Computed values

| compound | symmetry | functional | hot-electron lifetime at 2 eV (G0W0) [fs] | electron IMFP at 2 eV (G0W0) [nm] | electron IMFP at 5 eV (G0W0) [nm] | inelastic lifetime τ of 2 eV holes in the G0W0 approximation [fs] | inelastic scattering length of holes at 2 eV in the G0W0 approximation [nm] |
|---|---|---|---|---|---|---|---|
| ScZrSn | P4/nmm, tetragonal | G₀W₀@r²SCAN | 4.4 | 0.9 | 0.4 | 4.8 | 1.2 |
| HfTa3C4 | Pm-3m, cubic | G₀W₀@r²SCAN | 10.2 | 7.6 | 1.4 | 14.7 | 10.6 |